## LiSr3Be3B3O9F4 (R3m)
r2SCAN results
remark: signs depend on the cell's orientation
electronic contribution to the Pockels coefficient r33: -0.33 pm/V
electronic contribution to the Pockels coefficient r22: -0.69 pm/V
electronic contribution to the Pockels coefficient r13: 0.02 pm/V
electronic contribution to the Pockels coefficient r51: 0.02 pm/V

## cubic elpasolite YNaCs2F6
r2SCAN results
theoretical bandgap: 8.10 eV